First-principles data

r2SCAN+rVV10 run on triclinic C6H6ClCuNO3 (P-1) finished: G = 11.3 GPa, elastic modulus = 29.9 GPa, Poisson coefficient = 0.32, density = 2.20 g/cc, bulk modulus B = 16.0 GPa, elastic anisotropy index Aᵁ = 12
DFT (r2SCAN) run on rhombohedral Th2SbTe (R-3m) finished: G = 26 GPa, elastic modulus = 71 GPa
r2SCAN+U run on rhombohedral YCr(BO3)2 (R-3) finished: G = 78.3 GPa, elastic modulus = 205 GPa, Poisson coefficient = 0.31, density = 4.21 g/cc, bulk modulus B = 170 GPa, elastic anisotropy index Aᵁ = 1.3
DFT (r2SCAN) run on tetragonal Pt7BiSb2 (I4/mmm) finished: G = 30.9 GPa, elastic modulus = 87.5 GPa, Poisson coefficient = 0.42, density = 16.1 g/cc, bulk modulus B = 172 GPa, elastic anisotropy index Aᵁ = 4.8
r2SCAN+U run on monoclinic Cu2MgHfO4 (C2/m) finished: G = 46 GPa, elastic modulus = 124 GPa
DFT (r2SCAN) run on RhPdGaAl (P4mm) finished: G = 60.0 GPa, elastic modulus = 163 GPa, Poisson coefficient = 0.35, density = 9.15 g/cc, bulk modulus B = 184 GPa, elastic anisotropy index Aᵁ = 1.8
DFT (r2SCAN) run on skutterudite IrSb3 finished: G = 68.8 GPa, elastic modulus = 170 GPa, Poisson coefficient = 0.24, density = 9.13 g/cc, bulk modulus B = 108 GPa, elastic anisotropy index Aᵁ = 0.12 [experiment: density = 9.35 g/cm³ (skutterudite, 298 K, X-ray density), bulk modulus = 105 GPa (skutterudite, powder, 298 K, Birch fit below 10 GPa, B0' fixed at 6, high-pressure XRD)]
DFT (r2SCAN) run on monoclinic SiP2O7 finished: G = 78.0 GPa, elastic modulus = 179 GPa, Poisson coefficient = 0.15, density = 3.03 g/cc, bulk modulus B = 84.2 GPa, elastic anisotropy index Aᵁ = 0.26 [experiment: SiP2O7 (AIII, monoclinic, P21/c): density = 3.046 g/cm³ (single crystal, X-ray density, X-ray diffraction)]
r2SCAN+rVV10 run on rock-salt ZnO finished: G = 78 GPa, elastic modulus = 206 GPa [experiment: ZnO (P63mc): Young's modulus = 120 GPa (303 K); ZnO (wurtzite, P63mc): shear modulus = 45.55 GPa (single crystal, 293 K, Hill average from single-crystal constants, ultrasonic pulse)]
DFT (r2SCAN) run on tetragonal BaLa8Co4 (I4/m) finished: G = 9.9 GPa, elastic modulus = 26.7 GPa, Poisson coefficient = 0.35, density = 5.94 g/cc, bulk modulus B = 28.7 GPa, elastic anisotropy index Aᵁ = 0.79
DFT (r2SCAN) run on AcBiSnO6 (P-31c) finished: G = 48.5 GPa, elastic modulus = 128 GPa, Poisson coefficient = 0.32, density = 7.65 g/cc, bulk modulus B = 117 GPa, elastic anisotropy index Aᵁ = 0.86
DFT (r2SCAN) run on tetragonal MgPdIn4 (I4/mcm) finished: G = 23 GPa, elastic modulus = 62 GPa